DFT results

Q: What does r²SCAN give for rhodium vanadate (Cmcm, no. 63)?
A: The unit-cell volume is 288.2 Å³ and the number of atoms in the cell is 24.

Task: estimate the r²SCAN result for quartz-type gallium phosphate.
Answer: unit-cell volume (Z = 3) 230.8 Å³